With Boltzmann equation in the hybrid HSE06, we obtain for pyrochlore Lu₂V₂O₇ (Fd3̄m) (temperature: 300) an average phonon linewidth as a percentage of frequency at 300 K from a BTE calculation at the HSE06 level of 17.58 %.